La2Zn4InSi3 (space group P-4m2) by r2SCAN => real relative permittivity (n² − k²) at 633 nm 1.8, imaginary part of the dielectric function at 633 nm 25
VSi₂ (space group Fddd, #70), -1% biaxial strain in the (100) plane by r2SCAN => lowest q = 0 optical phonon frequency ν_opt (minus sign if imaginary) 207.8 cm-1
BiZrS₂ (space group R3̄m, #166) by r2SCAN => bismuth 6s density of states at the Fermi energy per eV per bismuth atom 0.024, bismuth 6p density of states at the Fermi energy per eV per bismuth atom 0.59, zirconium 4d density of states at the Fermi energy per eV per zirconium atom 0.96, sulfur 3p density of states at the Fermi energy per eV per sulfur atom 0.11
ordered GeS₀.₅Te₁.₅ (space group Cm, #8) by rVV10 => lowest q = 0 optical phonon frequency ν_opt (minus sign if imaginary) 45.09 cm-1
double perovskite Ba₂MgMoO₆, vacancy on the molybdenum sublattice by r²SCAN with HSE06 band edges => number of unpaired electrons in the +4 charge state 0.00, number of unpaired electrons in the +3 charge state 1, number of unpaired electrons in the +1 charge state 1, number of unpaired electrons in the 0 charge state 0.00, number of unpaired electrons in the -1 charge state 1
Ca₂(O₂)F₂(001) (space group C2/m, #12) by r2SCAN => surface IP 5.5 eV
Cd₃(SeO₃)₂(SeO₄) (space group P2₁, #4) by r2SCAN => density of states effective mass for electrons 1.2 mₑ, conduction-band effective DOS at 300 K 3.5e+19 per cm³, energy distance from the lowest conduction band to the next 0.17 eV, effective hole mass 7.3 mₑ, hole DOS mass mdh 7.0 mₑ, VB effective density of states at 300 K 4.6e+20 per cm³
Sr₂PdIn₂(010) (space group C2/m, #12), 8.8 Å film by r2SCAN => average distance from each atom to its closest neighbor 2.894 Å, slab thickness between the outermost nuclei 7.238 Å, shortest nearest-neighbor distance 2.649 Å
Ni2PTe2 (space group P63/mmc) by r²SCAN+rVV10 => ρλ along the worst axis 139 ×10⁻¹⁶ Ω m²
Hf₃Zr₃FeGa₂ (space group P6̄2m, #189) by r2SCAN => average Hf Bader charge 0.81 e, average Zr Bader charge 0.93 e, average Fe Bader charge -1.96 e, average Ga Bader charge -1.62 e
Ni(ClO₄)₂ (space group R3̄, #148) by r²SCAN+rVV10 => E_exf 12.1 meV Å⁻², E_exfol/atom 21 meV atom⁻¹, ionisation energy I of the free-standing layer 8.60 eV, electron affinity of the monolayer 5.47 eV
ScPt₂Au (space group I4̄m2, #119) by r2SCAN => interband contribution to ε2 at 0.5 eV 29, interband contribution to ε2 at 0.75 eV 29, interband contribution to ε2 at 1 eV 22, interband contribution to ε2 at 1.25 eV 17, interband contribution to ε2 at 1.5 eV 16, interband contribution to ε2 at 2 eV 19
BaEr2Se4 (space group Pnma) by r²SCAN and r²SCAN+rVV10 => high-frequency dielectric constant ε∞ 6.23, ionic dielectric constant ε_ion 8.11, RI 2.50, optical anisotropy Δn 0.077, electronic zero-frequency reflectivity R(0) 0.183, optical polarizability 29.7 Å³ per formula unit
AlGaN (Al content 37.5%)/In₀.₃₁₂₅Al₀.₄₃₇₅Ga₀.₂₅N heterojunction, strained to In₀.₀₆₂₅Ga₀.₉₃₇₅N (0001) by HSE06 with spin–orbit coupling => barrier height for electrons going from the first layer to the second layer -0.747 eV, theoretical bandgap of the first layer 3.764 eV, theoretical bandgap of the second layer 2.766 eV
Ti₄Ta₄CrMo (space group P1̄, #2), -1.2% biaxial strain in the (001) plane by HSE06 => theoretical band gap 0.0 eV
CaPt₂GeSi (space group P4/nmm, #129), neutral platinum antisite on the silicon site, 30-atom cell by HSE06 => density of states within about 0.4 eV of the Fermi energy 0.376 states/eV per atom
K₂SnO₃ (space group Pnma, #62) by r2SCAN => per-axis rms displacement of K atoms from equilibrium at 298 K 0.132 Å, per-axis rms displacement of Sn atoms from equilibrium at 298 K 0.085 Å, per-axis rms displacement of O atoms from equilibrium at 298 K 0.126 Å
V₂TaIr₉ (space group P4/mmm, #123) by r2SCAN => C33 580.1 GPa, C44 278.2 GPa, Hill-averaged Poisson ratio 0.229, aggregate compressional wave velocity VP 5.773 km s⁻¹, polycrystalline shear wave velocity 3.423 km s⁻¹, θD from the mean sound velocity 466.5 K
L21 Ru₂CrSn(100), terminated by CrSn over 2 Ru by r2SCAN => vacuum work function 3.7 eV
As2TeSe2 (space group C2/m), Mn on As's site, site 4i at 0.3 0 0.86 by r²SCAN+rVV10 with HSE06 band edges (remark: The perfect crystal gains by a distortion that a defect or a carrier set off in another calculation, so it is probably unstable at 0 K, and these numbers are for the undistorted form) => emission FWHM at 300 K for electron capture in charge state 0 0.28 eV
RuTa₃S₆ (space group P6₃22, #182) by r2SCAN => elastic constant C11 250 GPa, elastic constant C12 70.5 GPa, elastic constant C13 61.7 GPa, elastic constant C33 204 GPa, elastic constant C44 94.5 GPa
In₇N₃Sb₄ (space group R3, #146), at 6 GPa by r2SCAN => unit-cell parameter a 10.58 Å, unit-cell parameter c 9.912 Å, density 6.906 g/cm3, average distance from each atom to its closest neighbor 2.362 Å, minimum first-shell distance around Sb 2.717 Å, maximum first-shell bond length around antimony 2.793 Å
Ti₂CN (space group R3̄m, #166) by r2SCAN => highest phonon energy ħω_max 89 meV
Pm-3m Sc3InN(100) on Fm-3m KCl(100), fit 2 by r²SCAN+rVV10 with HSE06 band edges (remark: this method failed a lab check: a barrier's change between two metals on one substrate) => n-SBH 1.06 eV, p-SBH 5.54 eV
MnFe₂(PO₄)₃ (space group Pm, #6) by HSE06 => highest Fe on-site moment magnitude within atom-centered spheres 4.03 Bohr magnetons, highest Mn on-site moment magnitude within atom-centered spheres 3.29 Bohr magnetons
Ag3VSeS3 (space group R3m), holes by r²SCAN with spin–orbit coupling (remark: The undoped crystal's own electrons and holes change the coefficient by 10 μV/K or more up to 10¹⁸ per cm³ at 600 K and up to 10¹⁹ at 900 K, and the second set's often at heavier doping and lower temperature too. Those values hang on the gap, and on giving electrons and holes the same relaxation time. r2SCAN usually makes a gap too narrow. HSE06 gives these bands a gap of 1.67 eV) => Seebeck coefficient (1e+18 cm⁻³ doping, 900 K) 453 μV/K, Seebeck coefficient (1e+19 cm⁻³ doping, 900 K) 481 μV/K, Seebeck coefficient (1e+20 cm⁻³ doping, 900 K) 334 μV/K, Seebeck coefficient (1e+21 cm⁻³ doping, 900 K) 150 μV/K
LiCe₃SiS₇ (space group P6₃, #173) by r²SCAN shifted to the HSE06 gap => ordinary refractive index at 589 nm 2.39, n (E ∥ c, λ = 589 nm) 2.40
La₂FePtO₆ (space group P1̄, #2) by r²SCAN+U (remark: has imaginary modes; without LO-TO splitting) => highest optical phonon frequency at Γ 644 cm-1
InGaAs (In content 37.5%)/Al₀.₀₆₂₅Ga₀.₉₃₇₅As₀.₇₅Sb₀.₂₅ heterojunction, strained to GaAs (001) by HSE06 with spin–orbit coupling => barrier height for electrons going from the first layer to the second layer 0.403 eV, barrier height for holes going from the first layer to the second layer -0.200 eV, theoretical bandgap of the first layer 0.823 eV, theoretical bandgap of the second layer 1.03 eV
Y₄SiAsS₂ (space group P2/m, #10) by r2SCAN => shear modulus G 56.1 GPa, modulus of elasticity 137 GPa, Poisson's coefficient ν 0.22, density 4.67 g/cm3, modulus of hydrostatic compression 81.8 GPa, universal anisotropy index A^U 0.44
K₂Y₄Cu₄Se₉ (space group C2/m, #12) by r2SCAN => per-axis rms displacement of K atoms from equilibrium at 0 K 0.065 Å, per-axis rms displacement of Y atoms from equilibrium at 0 K 0.041 Å, per-axis rms displacement of Cu atoms from equilibrium at 0 K 0.054 Å, per-axis rms displacement of Se atoms from equilibrium at 0 K 0.043 Å
RbPu₂Cl₇ (space group Cmmm, #65) by r²SCAN+rVV10 => theoretical smallest direct gap 0.97 eV, theoretical electronic band gap Eg with SOC included 0.67 eV